DFT (r2SCAN) predicts that Er2Mn2Si2C [C2/m] has a unit cell volume of 223.4 Å³ and a number of formula units Z of 2. DFT (PBE) predicts that MgZn4O5 [I-4m2] has a cell volume V of 246.9 Å³ and a number of formula units Z of 2. DFT (r2SCAN) predicts that N2 Ti1 Zr1 [C2, #5] has a cell volume of 347.6 Å³, a number of formula units Z of 8 and a volume per atom of 10.86 Å³. DFT (r2SCAN) gives Ca1 Pd2 Sb1 [Pnma, #62] a unit-cell volume of 336.8 Å³ and a number of formula units Z of 4. SOGGA11 gives Al6 Mg1 Sc1 [P4/mmm, #123] a unit cell volume (Z = 1) of 147.3 Å³. PET-OMat-S (machine-learned potential) gives Mo1 O3 [P4/nmm, #129] a volume of the unit cell (8 atoms) of 116.8 Å³ and a volume per atom of 14.60 Å³. hybrid DFT (HSE06) gives ordered Zn0.5Cd0.5H2F4 [F222, #22] a unit cell volume (56 atoms) of 539.5 Å³ and a volume per atom of 9.634 Å³. DFT (r2SCAN) gives In5 Mg5 Sr2 [Pmmm, #47] a cell volume V of 327.7 Å³ and a number of atoms in the cell of 12. DFT (r2SCAN) predicts that Co1 Hf1 Ru1 Zn1 [F-43m, #216] has a volume of the conventional unit cell of 228.0 Å³ and a number of atoms in the cell of 16. MACE-MPA-0 (machine-learned potential) gives Ca1 Co1 F4 [I41/a, #88] a unit cell volume (24 atoms) of 320.4 Å³ and a volume per atom of 13.35 Å³. r2SCAN+U gives Bi2 Fe1 Ga1 O6 [P1, #1] a unit cell volume of 133.6 Å³ and a number of atoms in the cell of 10. DFT (LDA) predicts that Ce1 Cu2 Ge2 La1 [P-6m2, #187] has a volume of the conventional unit cell of 237.8 Å³, a number of formula units Z of 2 and a volume per atom of 19.82 Å³. BEEF-vdW gives ordered Sb2SSe0.5Te1.5 [Imm2, #44] a unit cell volume (20 atoms) of 610.0 Å³. DFT (PBE) gives B33 HfPt [Cmcm, #63] a cell volume V (8 atoms) of 151.9 Å³ and a volume per atom of 18.99 Å³. MACE-MPA-0 (machine-learned potential) predicts that Au7 Sn1 [Fm-3m, #225] has a volume of the conventional unit cell of 600.8 Å³ and a number of atoms in the cell of 32. r2SCAN+D3(BJ) predicts that Al1 Cl1 O1 [Pmmn, #59] has a unit cell volume of 87.76 Å³ and a number of formula units Z of 2.